Crystal  Space group  Theory  Result
ZnBeAsH  P3m1  DFT (r2SCAN)  cell volume V 51.99 Å³; number of atoms in the cell 4
MnIrAl  P63/mmc  DFT (r2SCAN)  unit cell volume (Z = 2) 85.44 Å³
monoclinic SnMo2S4Te2  Cm, No. 8  rVV10  cell volume V (18 atoms) 434.0 Å³; volume per atom 24.11 Å³
tetragonal Zr4TaN4  I4/m, No. 87  DFT (r2SCAN)  unit cell volume (18 atoms) 233.2 Å³
rhombohedral CaRhH6  R-3m, No. 166  DFT-PBEsol  volume of the conventional unit cell (hexagonal axes, Z = 3) 194.9 Å³; volume per atom 8.120 Å³
tetragonal Cu16Be7SnGe8Te32  P-4, No. 81  HSEsol  volume of the unit cell 1645 Å³; number of formula units Z 1
monoclinic Co2NiSn2S2  C2/m, No. 12  DFT-PBEsol  unit-cell volume (14 atoms) 212.6 Å³
triclinic Li4V5O10  P-1, No. 2  r2SCAN+U  unit cell volume (Z = 1) 179.0 Å³
Tl3CrCl5  I4/mcm  r2SCAN+U+rVV10  unit cell volume (Z = 4) 994.7 Å³
WNi5Al4  P4/mmm  DFT-PBEsol  unit cell volume 119.2 Å³; number of atoms in the cell 10
tetragonal Ba2Au3Pb4As  P-4m2, No. 115  vdW-DF-cx  volume of the unit cell (Z = 1) 282.4 Å³
tetragonal Cd4BeS5  I-4, No. 82  r2SCAN+rVV10  cell volume (20 atoms) 447.0 Å³; volume per atom 22.35 Å³